With r2SCAN, we obtain for BaSiB₂Se₆ [P1, No. 1] (remark: signs depend on the cell's orientation) a second-harmonic coefficient (d12) of -5.00 pm/V, a second-harmonic coefficient (d32) of 3.65 pm/V, a second-harmonic coefficient (d23) of 3.62 pm/V and a second-harmonic coefficient (d14) of 3.15 pm/V.

With HSE06 + spin-orbit coupling, we obtain for the Hg₀.₀₆₂₅Zn₀.₉₃₇₅S₀.₅Te₀.₅/Mg₀.₈₇₅Hg₀.₁₂₅S heterojunction, pseudomorphic on GaAs(001) an electron barrier from the first layer into the second of -0.232 eV, a hole barrier from the first layer into the second of 1.713 eV, a computed first layer's gap of 1.935 eV and a computed second layer's gap of 3.415 eV.

Calculations on GaCuMg [Imma, No. 74] with r2SCAN (remark: metallic, and in good metals electrons carry most of the heat) yield a bulk over shear modulus of 1.83, a longitudinal sound speed of 5.20 km/s, a transverse sound speed of 2.93 km/s, a mean sound speed of 3.26 km/s, a Debye temperature of 390 K and a minimum lattice thermal conductivity of 1.0 W/(m K).

Calculations on AgCa₂F₆ [P1̄, No. 2] (at a temperature of 300 K) with r2SCAN yield a frequency below which heat is carried in 100 nm grains (50%) of 72 cm-1 and a frequency below which heat is carried in 100 nm grains (90%) of 259 cm-1.

Calculations on TlTmS2 [R-3m] (at 300 K) with r²SCAN+rVV10 yield a frequency below which heat is carried (50%) of 66 cm-1 and a frequency below which heat is carried (90%) of 130 cm-1.

Calculations on a (110)-oriented Pd₂LaGeSb surface [P4/nmm, No. 129] (8.9 Å thick layer) with r²SCAN+SOC yield a work function of 4.1 eV.

With PBEsol+DMFT at 600 K, paramagnetic, we obtain for NiRb₃O₂ [P4₁2₁2, No. 92] a largest instantaneous local moment along one axis by DMFT of 1.19 μB, a paramagnet's largest lasting local moment along one axis by DMFT of 1.00 μB and a gap of the paramagnet by DMFT of 2.5 eV.

With r2SCAN, we obtain for the 119Sn Mössbauer spectrum of LiCeSn2Br8 [P2/m] an isomer shift against CaSnO3 or SnO2 (Sn) of 4.18 mm/s, a quadrupole splitting (Sn) of -0.39 mm/s, a field gradient Vzz (Sn) of 4.22 ×10²¹ V/m² and a field gradient's asymmetry (Sn) of 0.90.

Calculations on Mn₂Sr₂BaSi₄O₁₄ [C2, No. 5] (at a temperature of 300 K) with r²SCAN+U yield a lattice thermal conductivity (a) of 2.8 W/(m K), a lattice thermal conductivity (b) of 3.0 W/(m K) and a lattice thermal conductivity (c) of 3.8 W/(m K).

With r²SCAN+rVV10, we obtain for C2N3S3 [P21/c] a mean Bader charge (C) of 0.45 e, a mean Bader charge (N) of -1.30 e and a mean Bader charge (S) of 1.00 e.

Calculations on KSe [P63/mmc] with optPBE-vdW yield a lowest optical phonon at the zone centre (negative if imaginary) of 43.78 cm⁻¹.

With r2SCAN, we obtain for W₃Zr₂Nb₃ [Immm, No. 71] a density of 11.60 g/cm³, a mean distance to the nearest neighbour of 2.755 Å, a lattice constant a of 3.284 Å, a lattice constant b of 4.753 Å, a lattice constant c of 18.57 Å and a mean distance from the Zr site to its 14 nearest neighbours of 3.125 Å.